Calculations on Al3 Mn1 Y1 Zr1 in No. 186 with DFT (r2SCAN) yield an average vacancy-set energy of 2.10 eV.

Calculations on Bi1 Ca1 Tl2 in No. 123 with r²SCAN+rVV10 yield an average vacancy-set energy of 0.77 eV.